compound & symmetry & functional & result \\
\hline
InGaAlP$_2$As & Cm & r2SCAN & unit cell volume (Z = 4) 549.0 Å³ \\
ZnTiMoO$_6$ & Pbcn & r2SCANh & unit cell volume 381.6 Å³; number of atoms in the cell 36 \\
GeSiCSn & R3m & r2SCAN & unit cell volume (hexagonal axes) 222.1 Å³; number of formula units Z 3 \\
Ti$_7$SiO$_{16}$ & Pc & r2SCAN & unit cell volume 474.2 Å³; number of atoms in the cell 48 \\